Calculated properties

## SrAg2F4 (#166)
r²SCAN+rVV10 results
shear modulus: 12 GPa
Young's modulus: 34 GPa

## ScZn4Al (#12)
DFT-r2SCAN results
shear modulus: 33.4 GPa
Young's modulus: 89.0 GPa
Poisson ratio: 0.33
density: 5.83 g/cm³
hydrostatic bulk modulus: 88.0 GPa
universal anisotropy index: 7.5

## Mn3V2O8 (Cmce)
r²SCAN+U+rVV10 results
shear modulus: 52 GPa
Young's modulus: 134 GPa

## Sc3Ru3Ge2Si (#189)
DFT-r2SCAN results
shear modulus: 99.2 GPa
Young's modulus: 247 GPa
Poisson ratio: 0.25
density: 7.17 g/cm³
hydrostatic bulk modulus: 161 GPa
universal anisotropy index: 0.22

## YP2O7 (Pa-3)
DFT-r2SCAN results
shear modulus: 26.0 GPa
Young's modulus: 71.1 GPa
Poisson ratio: 0.37
density: 2.53 g/cm³
hydrostatic bulk modulus: 89.1 GPa
universal anisotropy index: 0.78

## Sr3ZnAl (#63)
r²SCAN+rVV10 results
shear modulus: 15.4 GPa
Young's modulus: 37.7 GPa
Poisson ratio: 0.22
density: 3.41 g/cm³
hydrostatic bulk modulus: 22.5 GPa
universal anisotropy index: 0.21

## La3MnAl3Sn2 (#189)
DFT-r2SCAN results
shear modulus: 41.2 GPa
Young's modulus: 102 GPa
Poisson ratio: 0.23
density: 5.81 g/cm³
hydrostatic bulk modulus: 62.9 GPa
universal anisotropy index: 0.91

## Ti3ZnC2 MAX phase
DFT-PBEsol results
shear modulus: 92 GPa
Young's modulus: 230 GPa

## palladium tetrafluoride (#43)
DFT-r2SCAN results
shear modulus: 21.3 GPa
Young's modulus: 54.1 GPa
Poisson ratio: 0.27
density: 4.84 g/cm³
hydrostatic bulk modulus: 33.0 GPa
universal anisotropy index: 1.6

## lithium tetrabromopalladate(II) (#64)
r²SCAN+rVV10 results
shear modulus: 16 GPa
Young's modulus: 38 GPa

## Cu2FeSiSe4 (#121)
DFT-r2SCAN results
shear modulus: 28.7 GPa
Young's modulus: 75.9 GPa
Poisson ratio: 0.32
density: 5.19 g/cm³
hydrostatic bulk modulus: 71.5 GPa
universal anisotropy index: 0.90

## FeNi24Ga4Si3 (#221)
DFT-r2SCAN results
shear modulus: 102 GPa
Young's modulus: 264 GPa

## NaCl-type potassium bromide
r²SCAN+rVV10 results
shear modulus: 9.2 GPa
Young's modulus: 23.6 GPa
Poisson ratio: 0.28
density: 2.83 g/cm³
hydrostatic bulk modulus: 17.7 GPa
universal anisotropy index: 2.7
lab value: shear modulus 7.9 GPa, Young's modulus 26.9 GPa (cubic, single crystal), Poisson's ratio 0.275 (rock salt, 300 K, Hill average of single-crystal constants, ultrasonic pulse), density 2.74 g/cm³ (cubic, single crystal, 298 K), bulk modulus 15.2 GPa (NaCl type, mean cation polyhedral modulus, equals crystal's by symmetry)

## AgGa14Al (P4/mmm)
DFT-r2SCAN results
shear modulus: 6.7 GPa
Young's modulus: 19.5 GPa
Poisson ratio: 0.45
density: 6.56 g/cm³
hydrostatic bulk modulus: 62.6 GPa
universal anisotropy index: 0.51

## La2Pd2O7 (Fd-3m)
DFT-r2SCAN results
shear modulus: 78 GPa
Young's modulus: 203 GPa

## AgB4O6F (#5)
DFT-r2SCAN results
shear modulus: 19.5 GPa
Young's modulus: 50.3 GPa
Poisson ratio: 0.29
density: 3.19 g/cm³
hydrostatic bulk modulus: 26.8 GPa
universal anisotropy index: 14

## monoclinic gallium(III) sulfide (#9)
DFT-r2SCAN results
shear modulus: 27 GPa
Young's modulus: 65 GPa

## C24H28N2 (#2)
r²SCAN+rVV10 results
shear modulus: 4.9 GPa
Young's modulus: 12.9 GPa
Poisson ratio: 0.32
density: 1.27 g/cm³
hydrostatic bulk modulus: 11.5 GPa
universal anisotropy index: 3.4

## Ba2Sm2Fe4O11 (#65)
r²SCAN+U results
shear modulus: 83.3 GPa
Young's modulus: 213 GPa
Poisson ratio: 0.28
density: 6.74 g/cm³
hydrostatic bulk modulus: 160 GPa
universal anisotropy index: 0.23

## ReCO4N3H6 (#2)
r²SCAN+rVV10 results
shear modulus: 10.5 GPa
Young's modulus: 26.9 GPa
Poisson ratio: 0.28
density: 3.47 g/cm³
hydrostatic bulk modulus: 18.9 GPa
universal anisotropy index: 2.2

## dicobalt nitride (#58)
DFT-r2SCAN results
shear modulus: 98.5 GPa
Young's modulus: 254 GPa
Poisson ratio: 0.29
density: 7.97 g/cm³
hydrostatic bulk modulus: 199 GPa
universal anisotropy index: 0.25
lab value: density 7.66 g/cm³ (X-ray density)

## Cs2AgCeBr6 (Fm-3m)
r²SCAN+U results
shear modulus: 8.2 GPa
Young's modulus: 22.1 GPa
Poisson ratio: 0.34
density: 4.37 g/cm³
hydrostatic bulk modulus: 23.2 GPa
universal anisotropy index: 0.19

## Ca2Ir2O7 (Fd-3m)
DFT-r2SCAN results
shear modulus: 89 GPa

## La2Pt3ZnGa4 (#115)
DFT-r2SCAN results
shear modulus: 24.2 GPa
Young's modulus: 68.0 GPa
Poisson ratio: 0.40
density: 10.2 g/cm³
hydrostatic bulk modulus: 116 GPa